First-principles data

* AlB3N4 [Imm2]: PBE+D3(BJ) conventional cell volume (Z = 2) 165.0 Å³, volume per atom 10.31 Å³
* intermetallic NbCr4Mo5 [P4/mmm]: PET-OMat-S (machine-learned potential) unit cell volume (Z = 1) 144.0 Å³